Task: estimate the the RPA on the volume (on r2SCAN's orbitals) result for Sr2Zr7O16 (space group R-3).
Answer: equilibrium volume V0 within the random phase approximation (RPA) 12.66 Å^3/atom

Q: What does the RPA on the volume (on r2SCAN's orbitals) give for cubic Sr4H7 (space group P-43m)?
A: The equilibrium volume V0 within the random phase approximation (RPA) is 18.04 Å^3/atom.